compound  symmetry  system  method  min. optical phonon freq. at Γ (imag. as negative) [cm-1]
Cd$_5$Hg$_2$S$_6$Se  No. 44  -2% uniaxial strain along [100]  HSE06 hybrid DFT  22.89
IrAg7  Fm-3m  +1.5% biaxial strain in the (001) plane  r2SCAN meta-GGA  67.02
Zr$_2$TiSSe$_5$  No. 8  -  rVV10  -71.80
Ru-Co compound RuCo$_8$  No. 139  -  r2SCAN meta-GGA  156.1
antimony trioxide  No. 14  -  rVV10  35.10
tantalum ruthenium nitride TaRuN$_2$  No. 51  -  MACE-MPA-0 (machine-learned potential)  -31.17
ZnHgSeTe  P3m1  +3% biaxial strain in the (001) plane, other dimensions held  r2SCAN meta-GGA  22.10
cubic double perovskite strontium aluminum tantalate  -  at 10 GPa  DFT (PBEsol)  -60.87